formula & space group & method & result \\
\hline
trigonal Cs4BaNa7 & P-3m1 & LDA & unit cell volume (12 atoms) 609.8 Å³; volume per atom 50.82 Å³ \\
orthorhombic HfTiP & Pnma & r²SCAN & conventional cell volume 192.7 Å³; number of formula units Z 4; volume per atom 16.06 Å³ \\
monoclinic Sr31Mg16Sb32 & Cm & r²SCAN & unit-cell volume (158 atoms) 5434 Å³; volume per atom 34.39 Å³ \\
K2PdZnCdCl8 & Cm & PBEsol & cell volume (26 atoms) 653.7 Å³ \\
tetragonal SrGaAlS4 & P4/nbm & r²SCAN & volume of the conventional unit cell 333.3 Å³; number of atoms in the cell 14 \\
orthorhombic Ba4YSbO8 & Cmmm & SevenNet-0 (machine-learned potential) & cell volume 495.9 Å³; number of atoms in the cell 28; volume per atom 17.71 Å³ \\
pyrite-type RuS2 & Pa-3 & PBEsol & volume of the unit cell 173.7 Å³; number of formula units Z 4; volume per atom 14.48 Å³ \\
tetragonal SeO2 & P4_2/mbc & HSE06+D3 & unit cell volume 358.5 Å³; number of formula units Z 8 \\